Simulation summary

With DFT (PBEsol), we obtain for a neutral cesium vacancy defect in CoLiCs<sub>2</sub>C<sub>6</sub>N<sub>6</sub> (Fm-3m) (supercell size: 32 atoms, reference: pure elements) a formation energy of 5.44 eV.
With r2SCAN meta-GGA, we obtain for ZnMg<sub>2</sub>Sr<sub>5</sub> (Pbam) a shear modulus of 11.3 GPa, a Young's modulus of 28.0 GPa, a Poisson ratio of 0.24, a density of 2.89 g/cm³, a hydrostatic bulk modulus of 17.5 GPa and a universal anisotropy index of 0.37.
Calculations on Mg on La's site in LaSbS2Br2 (P21/c) (site 4e at 0.38 0.62 0.26, in the growth that favours it most) with r2SCAN+rVV10 with HSE06 band edges (remark: further charges may be stable) yield a formation energy with Fermi level at valence band top (charge +1) of 1.30 eV and a formation energy with Fermi level at valence band top (charge -1) of 2.52 eV.
With DFT (PBEsol), we obtain for ReCoS<sub>4</sub> (Cmmm) a density of states within about 0.2 eV of the Fermi level of 0.878 states/eV per atom.
With r2SCAN meta-GGA, we obtain for Nb<sub>2</sub>B (P-3m1) a volume of 14.7 Å³ per atom.
With PET-OMat-S (machine-learned potential), we obtain for Ba<sub>6</sub>Se<sub>4</sub>S (C2/m) (biaxial ε<sub>∥</sub> = +1%, (100) plane) an energy relative to the unstrained cell of 1.268 meV/atom and a mean in-plane stress, positive in tension of 0.506 GPa.
With DFT (PBEsol), we obtain for AlCaSr<sub>2</sub> (P4/mmm) (remark: without LO-TO splitting) a highest zone-center phonon of 190 cm⁻¹.
Calculations on RuSr<sub>2</sub>S<sub>4</sub> (I4/mmm) with r2SCAN meta-GGA yield a formation energy of -1.34 eV per atom.
With r2SCAN meta-GGA, we obtain for ZnMgTh (P-62m) a formation energy of -0.19 eV per atom.
With r2SCAN+U, we obtain for ZnNi9O10 (P-1) a formation energy of -1.27 eV per atom.
Calculations on Au(100) [Fm-3m]/ZnAl<sub>2</sub>Te<sub>4</sub>(100) [I-4] with r2SCAN+rVV10 yield a shortest distance across of 2.39 Å and an interface dipole of -0.0374 eV.
With r2SCAN meta-GGA, we obtain for NH4AlBP2O8(OH) (P21/c) a hole mass (along c) of 1.5 m_e.
With HSE06 + spin-orbit coupling, we obtain for n-type conduction in ZnBiF<sub>5</sub> (C2/c) a Seebeck coefficient at 300 K (doping 1e+18 per cm³) of -581 μV/K, a Seebeck coefficient at 300 K (doping 1e+19 per cm³) of -384 μV/K, a Seebeck coefficient at 300 K (doping 1e+20 per cm³) of -195 μV/K and a Seebeck coefficient at 300 K (doping 1e+21 per cm³) of -59 μV/K.
With r2SCAN meta-GGA, we obtain for CaCu9In2 (R-3m) a permittivity at 633 nm (ε1) of -14 and a permittivity at 633 nm (ε2) of 15.
Calculations on C<sub>7</sub>H<sub>7</sub>NO<sub>3</sub> (P-1) with HSE06 hybrid DFT yield a calculated band gap of 3.06 eV.
Calculations on Ir<sub>4</sub>Ti<sub>3</sub>HfY<sub>2</sub> (C222) (+1.6% [100] uniaxial strain, lateral dimensions fixed) with DFT (PBEsol) yield a lowest optical phonon at the zone centre (negative if imaginary) of 62.12 cm⁻¹.
Calculations on Ga<sub>4</sub>Pt<sub>3</sub>MgSr<sub>2</sub> (P-4m2) with r2SCAN meta-GGA yield a width of hyperbolic range of 0.00 eV and a mean interband ε2 from 800 to 2500 nm of 35.
Calculations on Sr<sub>4</sub>GeP<sub>4</sub> (P-43n) with r2SCAN+rVV10 yield a formation energy of -1.16 eV per atom.
With r2SCAN meta-GGA, we obtain for β-diniobium nitride a phonon-limited resistivity at 300 K along the best direction in r2SCAN, with any correction for spin-orbit coupling of 27.18 μΩ cm.
With r2SCAN meta-GGA, we obtain for AgMgCl<sub>3</sub> (R-3) (biaxial ε<sub>∥</sub> = +4.5%, (0001) plane) a lowest optical phonon at the zone centre (negative if imaginary) of 17.08 cm⁻¹, a mean electronic relative permittivity of 3.212, a long-wavelength refractive index (mean over directions) of 1.792 and a birefringence (extraordinary less ordinary index) of -0.085.
With HSE06 hybrid DFT, we obtain for the complex formed by hafnium at the aluminum position and germanium at the aluminum position in α-alumina (remark: some electrons of Ge_Al–Hf_Al(-4) may be the host's own; Ge_Al–Hf_Al(-4) may not be converged; the host may rearrange around Ge_Al–Hf_Al(-4)) a net spin moment (charge -4) of 0 μB.
Calculations on WCa<sub>2</sub>O<sub>5</sub> (P2<sub>1</sub>/c) with r2SCAN meta-GGA yield a distance to the next valence band of 0.00 eV.
Calculations on CrRb<sub>3</sub>F<sub>7</sub> (P4/mbm) with r2SCAN+U yield a magnetic moment of 0.00 μB per atom.
Calculations on BiMgBaF (P4/nmm) (+2% biaxial strain in (001), no Poisson relaxation) with r2SCAN meta-GGA yield a mean distance to the nearest neighbour of 2.846 Å, a shortest distance from F to its first shell of neighbours of 2.714 Å and a longest distance from F to its first shell of neighbours of 2.714 Å.
With r2SCAN meta-GGA, we obtain for Al<sub>2</sub>Ir<sub>2</sub>FeMnHf<sub>2</sub> (P-4m2) a magnetisation of 0.21 T and a spin polarisation at Fermi level of 11 %.
Calculations on CuAgSe<sub>2</sub> (C2/m) with r2SCAN meta-GGA yield an electrons per atom (filled shells, Ag 4d) of 9.8, a band centre from the Fermi level (filled shells, Ag 4d) of -3.97 eV, an electrons per atom (filled shells, Cu 3d) of 9.5, a band centre from the Fermi level (filled shells, Cu 3d) of -3.17 eV, an electrons per atom (filled shells, Se 4p) of 4.6 and a band centre from the Fermi level (filled shells, Se 4p) of -3.28 eV.
With r2SCAN meta-GGA, we obtain for Zn<sub>3</sub>Pt<sub>2</sub>Ni (P4/mmm) an elastic constant (C11) of 299 GPa, an elastic constant (C12) of 111 GPa, an elastic constant (C13) of 166 GPa, an elastic constant (C33) of 209 GPa, an elastic constant (C44) of 96.5 GPa and an elastic constant (C66) of 74.7 GPa.
With r2SCAN+rVV10, we obtain for Hg2H2F7 (P-1) a states at Fermi level with spin-orbit coupling of 0.10 per eV per atom.
With HSE06 hybrid DFT, we obtain for a (010)-oriented surface of TmP<sub>5</sub> (thulium pentaphosphide) (P2<sub>1</sub>/m) (top layer a half-occupied layer of TmP, then P, from the bulk band edges) (remark: 4f levels left out) a surface ionization energy of 5.21 eV.
With LDA (VWN), we obtain for GaAu<sub>6</sub>Pd (I4/mmm) a calculated band gap of 0.00 eV.
With r2SCAN with HSE06 band edges, we obtain for titanium in an interstitial position in Si<sub>2</sub>ON<sub>2</sub> (disilicon dinitride oxide) (Cmc2<sub>1</sub>) a unpaired electrons (charge -3) of 1.
With r2SCAN meta-GGA, we obtain for Ir<sub>3</sub>Si<sub>4</sub> (Pnma) a vibrational free energy (50 K) of 48 meV/atom, a vibrational free energy (100 K) of 45 meV/atom, a vibrational free energy (200 K) of 33 meV/atom, a vibrational free energy (298 K) of 11 meV/atom, a vibrational free energy (600 K) of -96 meV/atom and a vibrational free energy (1000 K) of -295 meV/atom.